Calculated properties

| Crystal | Symmetry | Case | Theory | Result |
|---|---|---|---|---|
| GaSe | - | free-standing 2D crystal | PW91 | computed energy band gap 1.8 eV |
| Fe$_3$In | No. 221 | - | PET-OMat-S (machine-learned potential) | lowest zone-centre optic mode frequency (negative when imaginary) 116.7 cm⁻¹ |
| LaGd$_2$Au$_2$ | No. 55 | - | r2SCAN meta-GGA | maximum local moment m$_{max}$ 7.21 μB; μ$_{0M}$ 0.00 T; Fermi-level spin polarization magnitude 0.0 %; energy advantage of parallel spin alignment over the best alternative arrangement -22 meV per magnetic atom |
| Sr$_2$(HF$_2$)F$_5$ | No. 164 | - | r2SCAN meta-GGA | formation energy per atom -2.8 eV atom⁻¹ |